DFT results

| Compound | Symmetry | Method | Remark | Formation energy referenced to the P4/mmm phases of Y3Ag2Al and Y3Ag2Ga [meV atom⁻¹] |
|---|---|---|---|---|
| tetragonal Y6Ag4AlGa | I4/mmm | SCAN+rVV10 | doubtful: it includes the strain energy of another functional's geometry | 4.127 |